DFT results

We ran r²SCAN + SOC on low-temperature monoclinic BiBaO<sub>3</sub> in P2<sub>1</sub>/c, #14 (remark: The undoped crystal's own electrons and holes change the coefficient by 10 μV/K or more up to 10¹⁸ per cm³ at 300 K, up to 10²⁰ at 600 K and up to 10²⁰ at 900 K, and the second set's often at heavier doping and lower temperature too. Those values, of which some even have their sign reversed, hang on the gap, and on giving electrons and holes the same relaxation time. r2SCAN usually makes a gap too narrow. HSE06 gives these bands a gap of 0.60 eV) and found that its undoped Seebeck coefficient (300 K) is -108 μV/K, its undoped Seebeck coefficient (600 K) is -60 μV/K and its undoped Seebeck coefficient (900 K) is -55 μV/K.